When Tl4ThS4 in C2/m is calculated with r2SCAN+rVV10, the formation energy relative to the convex hull is 0.0 meV/atom, the cohesive energy of the solid is 4.20 eV per atom, the mass per unit volume is 7.61 g/cm3 and the formation energy per atom including spin-orbit coupling is -1.023 eV per atom.

We ran r2SCAN on Ag2MnCr2Se6 in C2/m and found that its formation energy relative to the convex hull is 31 meV/atom, its cohesive energy of the solid is 3.41 eV per atom and its mass per unit volume is 5.95 g/cm3.